First-principles data

PBEsol+D3(BJ) predicts that SrCd in Pm-3m has a DOS within ~0.2 eV of EF of 0.656 states/eV per atom, an average Fermi velocity of 5.869 10⁵ m/s, a free-carrier plasma energy averaged over all directions of 4.923 eV and a bulk resistivity × MFP, directional mean of 14.79 10⁻¹⁶ Ω m².

PBEsol predicts that IrSn in P6_3/mmc (at the lattice parameters of AuSn) has a DOS within ~0.2 eV of EF of 0.886 states/eV per atom, an average Fermi velocity of 3.837 10⁵ m/s, a maximum spin magnetic moment on a single atom of 0.030 μB, a free-carrier plasma energy averaged over all directions of 4.841 eV, a free-carrier plasma energy in the ab plane of 5.321 eV and a c-axis unscreened plasma energy of 3.697 eV.